Al₂InSe₃ (C2/m) / rVV10 / highest zone-centre vibration of the computed cell: 420.7 cm⁻¹
Ag₂Ta₃ (Fmmm) / EAM (force field) (remark: doubtful: it relaxed to a cell whose proportions differ from the given one's by over 8%) / highest zone-centre vibration of the computed cell: 166.7 cm⁻¹